First-principles data

Task: estimate the r2SCANh result for monoclinic LuMoO4 (P2/c).
Answer: unit cell volume (Z = 2) 139.2 Å³

Q: What does HSE12+SOC give for rhombohedral BaSrCuZn (R3m)?
A: The unit cell volume (hexagonal axes, Z = 3) is 440.9 Å³.